DFT results

| Compound | Space group | Theory | Magnetic moment per formula unit [μB] |
|---|---|---|---|
| cubic Mg$_{2}$RhSb | F$\bar{4}$3m | r2SCAN | 0.00 |